Crystal  Space group  Method  Result
Mg4Ir2InSn  P-6m2, No. 187  r2SCAN meta-GGA  interband ε2 at 0.5 eV 45; interband ε2 at 0.75 eV 28; interband ε2 at 1 eV 18; interband ε2 at 1.25 eV 12; interband ε2 at 1.5 eV 12; interband ε2 at 2 eV 15
ZrCuZn5  P4/mmm, No. 123  r2SCAN meta-GGA  interband ε2 at 0.5 eV 75; interband ε2 at 0.75 eV 45; interband ε2 at 1 eV 27; interband ε2 at 1.25 eV 16; interband ε2 at 1.5 eV 11; interband ε2 at 2 eV 10
CaCoIr  Imma, No. 74  r2SCAN meta-GGA  interband ε2 at 3 eV 11; interband ε2 at 5 eV 6.1
NiCuZn4  C2/m, No. 12  r2SCAN meta-GGA  interband ε2 at 0.5 eV 63; interband ε2 at 0.75 eV 51; interband ε2 at 1 eV 30; interband ε2 at 1.25 eV 15; interband ε2 at 1.5 eV 9.4; interband ε2 at 2 eV 10
Ca2P  I4/mmm, No. 139  r²SCAN+rVV10  interband ε2 at 3 eV 6.7; interband ε2 at 5 eV 7.0
BaZnGa  P-6m2, No. 187  r2SCAN meta-GGA  interband ε2 at 3 eV 6.9; interband ε2 at 5 eV 5.8
MgZnGa3  P2_1/m, No. 11  r2SCAN meta-GGA  interband ε2 at 3 eV 11; interband ε2 at 5 eV 2.2
SrLa2Pt  R3m  r2SCAN meta-GGA  interband ε2 at 0.5 eV 68; interband ε2 at 0.75 eV 40; interband ε2 at 1 eV 30; interband ε2 at 1.25 eV 24; interband ε2 at 1.5 eV 17; interband ε2 at 2 eV 11
Ca2Pt6Ge3  P-62m  r2SCAN meta-GGA  interband ε2 at 0.5 eV 51; interband ε2 at 0.75 eV 44; interband ε2 at 1 eV 33; interband ε2 at 1.25 eV 20; interband ε2 at 1.5 eV 19; interband ε2 at 2 eV 15
Yb2Cu4As3  P-62m  r2SCAN meta-GGA  interband ε2 at 3 eV 15; interband ε2 at 5 eV 8.2
Mo5N6  P6_3/mcm, No. 193  r2SCAN meta-GGA  interband ε2 at 0.5 eV 24; interband ε2 at 0.75 eV 14; interband ε2 at 1 eV 16; interband ε2 at 1.25 eV 21; interband ε2 at 1.5 eV 23; interband ε2 at 2 eV 22
MoMnGaC  P6_3mc, No. 186  r2SCAN meta-GGA  interband ε2 at 3 eV 16; interband ε2 at 5 eV 13